{"compound": "Pd4S", "space_group": "P-42_1c", "method": "r2SCAN, from the optical spectrum", "Drude plasma energy ħω_p [eV]": 2.66}
{"compound": "Sc2Mg3Ga6Al9", "space_group": "R-3m", "method": "r2SCAN, from the optical spectrum", "Drude plasma energy ħω_p [eV]": 4.85}
{"compound": "TiSnSb", "space_group": "Fddd", "method": "r2SCAN, from the optical spectrum", "Drude plasma energy ħω_p [eV]": 3.27}
{"compound": "RbBa3O2", "space_group": "P2_1/m", "method": "r2SCAN, from the optical spectrum", "Drude plasma energy ħω_p [eV]": 1.55}